{"formula": "PdCl3", "sg": "P21/c", "xc": "r²SCAN+rVV10", "unit cell volume (Z = 4) [Å³]": 365.4}
{"formula": "LaB3C3", "sg": "Amm2", "xc": "r²SCAN", "unit cell volume [Å³]": 165.6, "number of formula units Z": 2}